We ran r²SCAN on BaAsO3 in P1 and found that its shortest As–O distance is 1.67 Å and its shortest Ba–O distance is 2.63 Å.
When Au4Lu in I4/m, #87 is calculated with r²SCAN, the nearest-neighbour spacing d(Au–Au) is 2.94 Å and the shortest Lu–Au distance is 2.96 Å.
We ran r²SCAN+U+rVV10 on CrI4K2 in I4/mmm, #139 and found that its shortest Cr–I distance is 2.82 Å and its shortest K–I distance is 3.45 Å.
When F6KLiRe in P-31c, #163 is calculated with r²SCAN, the shortest Re–F distance is 1.96 Å, the shortest Li–F distance is 2.04 Å and the shortest K–F distance is 2.64 Å.
We ran r²SCAN on Ag4Au8Sb in Pmm2, #25 and found that its shortest Au–Sb distance is 2.77 Å, its nearest-neighbour spacing d(Au–Au) is 2.82 Å, its shortest Ag–Au distance is 2.87 Å and its nearest-neighbour spacing d(Ag–Ag) is 2.93 Å.
We ran r²SCAN on NiSi3Zr2 in Fmmm, #69 and found that its shortest Ni–Si distance is 2.14 Å and its shortest Zr–Si distance is 2.86 Å.
When YScZnIn in F-43m is calculated with r²SCAN, the shortest Sc–Zn distance is 3.09 Å, the shortest Y–In distance is 3.09 Å and the shortest Y–Zn distance is 3.09 Å.
We ran r²SCAN on CSnV3 in Cmcm, #63 and found that its shortest V–C distance is 2.02 Å and its shortest V–Sn distance is 2.77 Å.